We ran SCAN on ordered Cs0.5Rb0.5LiHgTe2 (Cmm2, no. 35) (remark: doubtful: it includes the strain energy of another functional's geometry) and found that its excess enthalpy over a mechanical mixture of Cmme CsLiHgTe2 and Cmme RbLiHgTe2 is 1.595 meV atom⁻¹.